Calculated properties

## NaGdSSe [R3m]
DFT (PBEsol) results
remark: another spin order may be lower
total spin moment per formula unit: 7.00 μB

## HgNi3OF6 [Cmc21]
DFT (r2SCAN) results
total spin moment per formula unit: 0.00 μB

## tetragonal Mg3In5 [#139]
DFT (r2SCAN) results
total spin moment per formula unit: 0.00 μB

## orthorhombic CaTe3 [#63]
r2SCAN+rVV10 results
total spin moment per formula unit: 0.00 μB

## PdHfS2 [Pnma]
DFT (r2SCAN) results
total spin moment per formula unit: 0.00 μB

## orthorhombic LaPtH5 [#38]
DFT (r2SCAN) results
total spin moment per formula unit: 0.00 μB

## Li2(BF4)F [C2/c]
DFT (r2SCAN) results
total spin moment per formula unit: 0.00 μB

## orthorhombic NiCu3 [#67]
WC results
total spin moment per formula unit: 0.24 μB

## tetragonal cobalt ferrite (CoFe2O4) [#91]
r2SCAN+U results
total spin moment per formula unit: 3.00 μB

## In3CrF6 [R-3]
r2SCAN+U results
remark: the magnetic order is undecided
total spin moment per formula unit: 3.0 μB

## tetragonal Mg2Pt3Bi [#129]
DFT (r2SCAN) results
total spin moment per formula unit: 0.00 μB

## orthorhombic Na8O3(O2) [#65]
DFT (r2SCAN) results
total spin moment per formula unit: 0.00 μB

## MgPt3 [Pm-3m]
DFT (r2SCAN) results
total spin moment per formula unit: 0.00 μB

## rhombohedral Zr3O [#167]
DFT (r2SCAN) results
total spin moment per formula unit: 0.00 μB

## hexagonal Sc6Co2Ge [#189]
DFT (r2SCAN) results
remark: the magnetic order is undecided
total spin moment per formula unit: 0.00 μB

## trigonal GeAs4S7 [#164]
HSE06+D3 results
total spin moment per formula unit: 0.00 μB

## tetragonal zinc orthotitanate (Zn2TiO4) [#122]
DFT (r2SCAN) results
total spin moment per formula unit: 0.00 μB

## orthorhombic Sr3Ag2Au3 [#63]
r2SCAN+rVV10 results
total spin moment per formula unit: 0.00 μB

## KPd3Bi4 [P-3m1]
DFT (PBEsol) results
total spin moment per formula unit: 0.00 μB

## tetragonal NdRhIn5 [#123]
DFT (r2SCAN) results
remark: 4f moments left out
total spin moment per formula unit: 0.00 μB

## CsCl-type NiMn
revPBE results
total spin moment per formula unit: 4.37 μB

## orthorhombic LiFeF4 [#65]
WC results
remark: not the ground state
total spin moment per formula unit: 4.99 μB

## TiNbS3 [R-3]
DFT (r2SCAN) results
total spin moment per formula unit: 0.00 μB

## tetragonal Np2Te5 [#137]
rVV10 results
remark: doubtful: the k-mesh, or the interpolation on it, may be too coarse; another spin order may be lower
total spin moment per formula unit: 6.44 μB

## monoclinic W3MoO8 [#3]
DFT (r2SCAN) results
total spin moment per formula unit: 0.00 μB

## cubic Ca6Ni16P7 [#225]
DFT (r2SCAN) results
total spin moment per formula unit: 1.07 μB

## tetragonal CaTiMnP2 [#119]
DFT (PBEsol) results
remark: another spin order may be lower
total spin moment per formula unit: 1.79 μB

## FeCoNi [I4mm]
DFT (PBE) results
total spin moment per formula unit: 5.07 μB

## monoclinic NaCaMgFeSi4O12 [#5]
r2SCAN+U results
total spin moment per formula unit: 0.00 μB

## TlBr2 [Pnna]
HSE06+D3 results
total spin moment per formula unit: 0.00 μB

## rhombohedral FeCo5O8 [#166]
PBE+U results
total spin moment per formula unit: 0.00 μB

## orthorhombic MgAu2CrF7 [#74]
PBE+U results
remark: another spin order may be lower
total spin moment per formula unit: 3.00 μB